Calculated properties

[DFT-LDA] Cu2InGaSe4 (I-4, no. 82): compression modulus = 33 GPa
[r2SCAN+rVV10] C10H18N2O2 (P-1, no. 2): me* (DOS) = 9.9 m_e, effective DOS Nc (T = 300 K) = 7.8e+20 cm⁻³, energy separation between the two lowest conduction bands = 0.01 eV, hole eff. mass = 20 m_e, hole density-of-states effective mass = 15 m_e, valence band effective density of states Nv at 300 K = 1.4e+21 cm⁻³
[r2SCAN+rVV10] a-GeAsTeSe (atomic ratio Ge:As:Te:Se = 28:41:24:7) (remark: a learned potential made the glass; its conductivities tend to be high): minimum thermal conductivity at 300 K (Cahill-Pohl model) = 0.34 W/(m·K), high-temperature amorphous limit of thermal conductivity (Cahill–Pohl) = 0.35 W/(m·K), longitudinal speed of sound = 2.71 km/s, transverse sound velocity vt = 1.52 km/s
[HSE06 with spin–orbit coupling] Y3CuSiS7 (P63), electrons: Seebeck coefficient (1e+18 cm⁻³ doping, 300 K) = -519 μV K⁻¹, Seebeck coefficient (1e+19 cm⁻³ doping, 300 K) = -322 μV K⁻¹, Seebeck coefficient (1e+20 cm⁻³ doping, 300 K) = -143 μV K⁻¹
[r2SCAN+rVV10] (100)-oriented Rb6Au2Se surface (Immm, no. 71): E_vac − EF = 2.09 eV
[r2SCAN+rVV10] Mo(110)/rhombohedral perovskite-type LaAlO3(10−10) interface (remark: this method failed a lab check: a work of adhesion's change between two substrates): interfacial cleavage energy = 1.69 J m⁻², work of adhesion (capped at twice the metal surface energy) = 1.69 J m⁻², contact angle θ = 120 °
[r2SCAN meta-GGA] Ti2HfC (P6_3/mmc, no. 194): lowest zone-center optical phonon frequency (negative if imaginary) = 32.92 cm⁻¹
[GAM] BaSrCd4N4 (C2/m, no. 12): ΔE_mix vs. P-3m1 SrCd2N2 and P-3m1 BaCd2N2 = 9.216 meV per atom
[r2SCAN meta-GGA] BaSi6ON8 (Imm2, no. 44): highest lattice vibrational frequency = 1238 cm⁻¹, maximum ωLO(Γ) = 1238 cm⁻¹, phonon band center = 570 cm⁻¹, Debye temperature from the first moment of the phonon density of states = 1094 K, maximum phonon gap = 43 cm⁻¹, zero-point vibrational energy (ZPVE) = 106.0 meV per atom
[r2SCAN meta-GGA] YMgRh4 (F-43m, no. 216): average Bader charge of Y = 1.72 e, average Bader charge of Mg = 1.60 e, average Bader charge of Rh = -0.83 e
[r2SCAN+U+rVV10] RbCdCrBr6 (P312, no. 149): me* in the ab plane = 10 m_e, c-axis electron effective mass = 6.5 m_e
[r2SCAN meta-GGA] (100)-oriented beta-BaCu4S3 surface, top layer BaCu4S3, then BaCu4S3, from the bulk band edges: E_vac − E_VBM = 3.89 eV